First-principles data

With PBE0, we obtain for blythite (Mn$_{5}$Si$_{3}$O$_{12}$) a unit cell volume of 1654 Å³, a number of formula units Z of 8 and a volume per atom of 10.34 Å³. Calculations on ZnCo$_{2}$Te$_{4}$ (#227) with r²SCAN yield a unit cell volume of 1296 Å³, a number of formula units Z of 8 and a volume per atom of 23.14 Å³. With r²SCAN, we obtain for MgPdSn (#62) a unit cell volume (Z = 4) of 241.9 Å³. With r²SCAN+rVV10, we obtain for TaNi$_{2}$Se$_{6}$ (#12) a unit cell volume of 368.8 Å³ and a number of formula units Z of 2. With PET-OMat-S (machine-learned potential), we obtain for MnCoFe6Ni16 (Cmmm) a unit cell volume of 532.3 Å³, a number of atoms in the cell of 48 and a volume per atom of 11.09 Å³. With r²SCAN, we obtain for Rh2CrSi (Cmcm) a unit cell volume (16 atoms) of 213.9 Å³ and a volume per atom of 13.37 Å³. Calculations on gadolinium niobate (GdNbO$_{4}$) (#13) with SevenNet-l3i5 (machine-learned potential) yield a unit cell volume of 155.9 Å³, a number of atoms in the cell of 12 and a volume per atom of 12.99 Å³. With MACE-MPA-0 (machine-learned potential), we obtain for LiZnC12 (P6/mmm) (remark: doubtful: it relaxed to a cell whose proportions differ from the given one's by over 8%) a unit cell volume of 167.9 Å³ and a number of atoms in the cell of 14. With r²SCAN, we obtain for Sc$_{2}$PdZn$_{3}$ (#69) a unit cell volume (48 atoms) of 814.1 Å³. With r²SCAN, we obtain for aluminum antimonide (AlSb) a unit cell volume of 236.5 Å³ and a number of atoms in the cell of 8. Calculations on PbAl2ZrO6 (P4/mmm) with SCAN yield a unit cell volume of 100.7 Å³ and a number of atoms in the cell of 10. With r²SCAN, we obtain for Nb2GaC MAX phase (P63/mmc) a unit cell volume of 115.6 Å³ and a number of atoms in the cell of 8. Calculations on Ca$_{2}$Au$_{3}$Sb (#69) with r²SCAN yield a unit cell volume of 1160 Å³, a number of atoms in the cell of 48 and a volume per atom of 24.16 Å³. With HSE, we obtain for Ca2O2BrCl2 (C2/m) a unit cell volume (14 atoms) of 307.8 Å³ and a volume per atom of 21.99 Å³. With r²SCAN+D3(BJ), we obtain for ZnPbBr$_{4}$ (#10) a unit cell volume of 180.8 Å³ and a number of formula units Z of 1. With MEAM (force field), we obtain for MnFe (R-3m) a unit cell volume (hexagonal axes, 6 atoms) of 72.08 Å³ and a volume per atom of 12.01 Å³.